Calculated properties

r²SCAN+rVV10 run on permingeatite (Cu3SbSe4) finished: shear modulus μ = 23 GPa, E-modulus = 63 GPa; vs experiment: shear modulus = 19 GPa (298 K), Young's modulus = 53 GPa (298 K)